{"compound": "AuPd₂AgSn₂", "space_group": "P3̄m1", "method": "DFT (PBE)", "remark": "doubtful: it includes the strain energy of another functional's geometry", "formation energy [eV/atom]": -0.27}
{"compound": "Mo₃P", "space_group": "Pm3̄n", "method": "r2SCAN meta-GGA", "formation energy [eV/atom]": -0.17}
{"compound": "SrSn5", "space_group": "Immm", "method": "r2SCAN meta-GGA", "formation energy [eV/atom]": -0.23}
{"compound": "HfGeO₄", "space_group": "Cmmm", "method": "DFT (PBEsol)", "formation energy [eV/atom]": -2.65}
{"compound": "Na2CuMnF6", "space_group": "P21/c", "method": "r2SCAN meta-GGA", "formation energy [eV/atom]": -2.64}
{"compound": "HfNi₂CuBe₂", "space_group": "Cmmm", "method": "r2SCAN meta-GGA", "formation energy [eV/atom]": -0.33}
{"compound": "Cs₂CaH₂Cl₂", "space_group": "P4/mmm", "method": "PBE+D3(BJ)", "formation energy [eV/atom]": -1.36}
{"compound": "Ir₃Pd", "space_group": "Pm3̄m", "method": "PET-OMAD-S (machine-learned potential)", "formation energy [eV/atom]": 0.16}
{"compound": "K2MgH4", "space_group": "I4/mmm", "method": "DFT (PBE)", "formation energy [eV/atom]": -0.26}
{"compound": "CaLa₂O₃Te", "space_group": "C2/m", "method": "r2SCAN meta-GGA", "formation energy [eV/atom]": -3.22}
{"compound": "Li2CdGe", "space_group": "P63/mmc", "method": "r2SCAN meta-GGA", "formation energy [eV/atom]": -0.33}
{"compound": "MgCuZn", "space_group": "P6₃/mmc", "method": "r²SCAN+rVV10", "formation energy [eV/atom]": -0.08}
{"compound": "Li4RuOsO7", "space_group": "P1", "method": "r2SCAN meta-GGA", "formation energy [eV/atom]": -1.66}
{"compound": "Ba4Pd5Si3", "space_group": "R3", "method": "r2SCAN meta-GGA", "formation energy [eV/atom]": -0.69}
{"compound": "In₄Sb₃As", "space_group": "P4̄3m", "method": "PBE+D3(BJ)", "formation energy [eV/atom]": -0.07}
{"compound": "KBiSc₂Se₆", "space_group": "Cm", "method": "HSE06+D3", "formation energy [eV/atom]": -1.31}
{"compound": "barite-type RbClO₄", "method": "r²SCAN+rVV10", "formation energy [eV/atom]": -0.81, "measured": "formation enthalpy = -435 kJ/mol (298 K)"}
{"compound": "(ClO₂)BF₄", "space_group": "Cc", "method": "r²SCAN+D4", "formation energy [eV/atom]": -1.69}
{"compound": "ZrMoO2Cl4", "space_group": "C2/m", "method": "r²SCAN+D4", "formation energy [eV/atom]": -2.06}
{"compound": "LuCuS2", "space_group": "Pnma", "method": "r2SCAN meta-GGA", "formation energy [eV/atom]": -1.55}
{"compound": "Ti₂H", "space_group": "Pn3̄m", "method": "r2SCAN meta-GGA", "formation energy [eV/atom]": -0.23}
{"compound": "Cu₃PtO₄", "space_group": "P2/c", "method": "r2SCAN meta-GGA", "formation energy [eV/atom]": -0.72}
{"compound": "Na2Se2S", "space_group": "Cmc21", "method": "PET-OMat-S+D3(BJ) (machine-learned potential)", "formation energy [eV/atom]": -0.70}
{"compound": "Fe5Co4Pt", "space_group": "P4/mmm", "method": "DFT (PBE)", "remark": "doubtful: it includes the strain energy of another functional's geometry", "formation energy [eV/atom]": -0.07}
{"compound": "Cu₂AlBSe₄", "space_group": "I4̄", "method": "PBE+D3(BJ)", "remark": "doubtful: it includes the strain energy of another functional's geometry", "formation energy [eV/atom]": -0.31}
{"compound": "AgZn₂GaTe₄", "space_group": "I4̄", "method": "r²SCAN+rVV10", "formation energy [eV/atom]": -0.40}
{"compound": "BaIrAs", "space_group": "P213", "method": "r²SCAN+rVV10", "formation energy [eV/atom]": -0.91}
{"compound": "Lu₂O(CO₃)₂", "space_group": "P4₂/m", "method": "r2SCAN meta-GGA", "formation energy [eV/atom]": -2.53}
{"compound": "PdInSb", "space_group": "F4̄3m", "method": "r²SCAN+rVV10", "formation energy [eV/atom]": -0.40}
{"compound": "Th₂Tc₃Al", "space_group": "Cmcm", "method": "r2SCAN meta-GGA", "formation energy [eV/atom]": -0.27}
{"compound": "CaFe₄S₂", "space_group": "P4₂/mnm", "method": "r2SCAN meta-GGA", "formation energy [eV/atom]": -0.47}
{"compound": "K3LiAu2P2", "space_group": "C2/m", "method": "r²SCAN+rVV10", "formation energy [eV/atom]": -0.60}